Computed values

| Compound | Symmetry | Method | Formation energy [eV/atom] |
|---|---|---|---|
| Hf4S | P63/mmc | r2SCAN+rVV10 | -0.68 |
| CuGeSe2Br | Pmn21 | r2SCAN+D4 | -0.39 |
| TlYI4 | Pbcn | r2SCAN | -1.33 |
| BaAgBi | P63/mmc | r2SCAN+rVV10 | -0.79 |
| UCrB4 | P6/mmm | PBE | -0.50 |
| YZrNbN3 | P3m1 | PBEsol | -1.68 |
| YPtBi | F-43m | r2SCAN+rVV10 | -1.16 |
| Pt8In2Si | P4/mmm | r2SCAN | -0.54 |
| VOSe | Cmmm | PBEsol | -1.45 |
| KZrF5 | P4/mmm | HSE06 | -3.66 |
| RbHgAs | Cmcm | r2SCAN | -0.42 |
| Ba2Bi3 | Immm | r2SCAN+rVV10 | -0.95 |